DFT results

| Formula | Symmetry | Case | Method | Remark | Result |
|---|---|---|---|---|---|
| LiNbO3-type ZnSnO3 | R3c | - | DFT (r2SCAN) | - | stiffness coefficient c11 335 GPa; stiffness coefficient c12 157 GPa; stiffness coefficient c13 128 GPa; stiffness coefficient c33 272 GPa; stiffness coefficient c44 78.5 GPa; stiffness coefficient c14 0.9 GPa |
| cerussite (lead(II) carbonate) | - | Cu_i center | r2SCAN with HSE06 band edges | - | zero-phonon line for electron capture in charge state +2 3.16 eV; reorganisation energy λ for electron capture by a centre of charge +2 1.58 eV; photoluminescence peak energy for radiative recombination of a conduction-band electron with the defect in charge state +2 1.57 eV; PL FWHM (300 K, electron capture, initial charge +2) 0.80 eV |
| tetragonal lanthanum silver oxysulfide | P4/nmm | S_O center | hybrid DFT (HSE06) | further charges may be stable; The perfect crystal gains by a distortion that a defect or a carrier set off in another calculation, so it is probably unstable at 0 K, and these numbers are for the undistorted form | transition level (0/2+) above E_v 0.40 eV; transition level (0/2+) below E_c 1.98 eV |
| triclinic C14H22Cl4N4 | P-1 | - | r2SCAN+rVV10 | - | formation energy relative to the convex hull 185 meV/atom; cohesive energy E_c 4.42 eV atom⁻¹; mass per unit volume 1.46 g cm⁻³ |
| orthorhombic Ba2Mg3Zn4 | Cmce | - | DFT (r2SCAN) | - | ρ × λ (worst axis) 28.6 ×10⁻¹⁶ Ω m² |
| monoclinic Bi2ZnO4 | C2/m | electrons in the conduction band | r2SCAN with spin–orbit coupling | - | maximum S²σ/τ at 900 K for abs(S) ≥ 100 μV/K 27 ×10¹⁰ W/(m K² s) |
| MgCoTeO6 | P312 | - | r2SCAN+U | - | size of the spin moment per cobalt atom with spin-orbit interaction included 0.94 μ_B |
| C15H12N2O2S | P21 | - | r2SCAN+rVV10 | - | average Bader volume of C 10.1 Å3; average Bader volume of H 6.0 Å3; average Bader volume of O 16.6 Å3; average Bader volume of N 12.5 Å3; average Bader volume of S 29.4 Å3 |